Calculated properties

According to the learned potential PET-MAD, at its own relaxed structure and not DFT's, Ba₂Y₂S₅ [Pnma] has an equilibrium volume predicted by a machine-learned interatomic potential of 28.28 Å³/atom, a MLFF-predicted E_form after MLFF relaxation of -2.315 eV per atom and a MLIP energy above competing phases (MLIP-relaxed structures) of 184 meV/atom.